When Li₂ClF (R3̄m) is calculated with DFT (r2SCAN), the conventional cell volume (hexagonal axes, Z = 3) is 147.8 Å³.

When PdRuV₆ (Pm3̄) is calculated with DFT (PBEsol), the cell volume V (Z = 1) is 105.9 Å³ and the volume per atom is 13.24 Å³.

We ran r²SCAN+rVV10 on sodium hexahydroxogermanate (P3̄) and found that its unit cell volume (15 atoms) is 129.1 Å³.

When Co₆MoTa (P6̄m2) is calculated with DFT (PBEsol), the unit cell volume (8 atoms) is 90.38 Å³.

We ran DFT (r2SCAN) on Sn₂HgBeAs₄ (I4̄) and found that its unit cell volume (16 atoms) is 403.3 Å³ and its volume per atom is 25.20 Å³.

When GaSc₂YN₄ (P4/mmm) is calculated with PET-MAD-S 1.6 (machine-learned potential), the conventional cell volume is 95.52 Å³ and the number of atoms in the cell is 8.

We ran RPBE on platinum monogermanide (F4̄3m) and found that its volume of the unit cell is 185.6 Å³, its number of formula units Z is 4 and its volume per atom is 23.20 Å³.

When SnSe2 (P63/mmc) is calculated with PBEsol+D3(BJ), the unit cell volume is 138.7 Å³, the number of formula units Z is 2 and the volume per atom is 23.11 Å³.